At the r²SCAN level, cubic Nb$_3$Mo$_{13}$ in Pm-3m shows a ħω_p (intraband, unscreened) of 6.89 eV, a lowest bulk plasmon energy of 11.16 eV, a Q$_{LSP}$ (−ε′/ε″) at 633 nm of 0.04, a fraction of incident sunlight absorbed by an opaque specimen of 33 %, a T$_{lum}$ (film thickness 10 nm) of 14 % and a mean imaginary dielectric constant ε₂ due to interband transitions at wavelengths of 800 to 2500 nm of 35.
At the r²SCAN level, Zr2GeSiSe2 in P-4m2 shows a ħω_p (intraband, unscreened) of 2.01 eV, a smallest eigenvalue of the unscreened plasma frequency tensor of 1.08 eV, a lowest bulk plasmon energy of 19.09 eV, a fraction of incident sunlight absorbed by an opaque specimen of 54 %, a T$_{lum}$ (film thickness 10 nm) of 30 % and a width of the photon-energy range with hyperbolic dispersion of 0.19 eV.
At the r²SCAN level, rhombohedral ZrSnS$_2$ in R-3m shows a ħω_p (intraband, unscreened) of 5.05 eV, a smallest eigenvalue of the unscreened plasma frequency tensor of 3.49 eV, a lowest bulk plasmon energy of 8.36 eV, a Q$_{LSP}$ (−ε′/ε″) at 633 nm of 0.27 and a fraction of incident sunlight absorbed by an opaque specimen of 47 %.
At the r²SCAN level, orthorhombic Lu$_7$Pd$_2$Te$_2$ in Imm2 shows a ħω_p (intraband, unscreened) of 2.14 eV, a smallest eigenvalue of the unscreened plasma frequency tensor of 0.89 eV, a lowest bulk plasmon energy of 14.75 eV, a Q$_{LSP}$ (−ε′/ε″) at 633 nm of 0.08, a fraction of incident sunlight absorbed by an opaque specimen of 50 % and a T$_{lum}$ (film thickness 10 nm) of 38 %.
According to r²SCAN, monoclinic Rh$_3$As$_2$ in P2$_1$/m has a ħω_p (intraband, unscreened) of 3.20 eV, a smallest eigenvalue of the unscreened plasma frequency tensor of 2.72 eV, a lowest bulk plasmon energy of 20.71 eV, a fraction of incident sunlight absorbed by an opaque specimen of 46 %, a T$_{lum}$ (film thickness 10 nm) of 21 % and a width of the photon-energy range with hyperbolic dispersion of 0.00 eV.
At the r²SCAN level, monoclinic CaY$_5$S$_6$ in C2/m shows a ħω_p (intraband, unscreened) of 4.86 eV, a smallest eigenvalue of the unscreened plasma frequency tensor of 4.46 eV, a lowest bulk plasmon energy of 2.77 eV, a width of the transparency window above the plasmon of 1.34 eV, a Q$_{LSP}$ (−ε′/ε″) at 633 nm of 4.2 and a fraction of incident sunlight absorbed by an opaque specimen of 25 %.
At the r²SCAN level, cubic CrMnIrGa in F-43m shows a ħω_p (intraband, unscreened) of 4.09 eV, a lowest bulk plasmon energy of 16.15 eV, a fraction of incident sunlight absorbed by an opaque specimen of 51 %, a T$_{lum}$ (film thickness 10 nm) of 24 % and a mean imaginary dielectric constant ε₂ due to interband transitions at wavelengths of 800 to 2500 nm of 15.
At the r²SCAN level, tetragonal ZrPt$_5$Si in P4/mmm shows a ħω_p (intraband, unscreened) of 3.11 eV, a smallest eigenvalue of the unscreened plasma frequency tensor of 3.05 eV, a lowest bulk plasmon energy of 22.02 eV, a fraction of incident sunlight absorbed by an opaque specimen of 44 %, a T$_{lum}$ (film thickness 10 nm) of 13 % and a width of the photon-energy range with hyperbolic dispersion of 0.00 eV.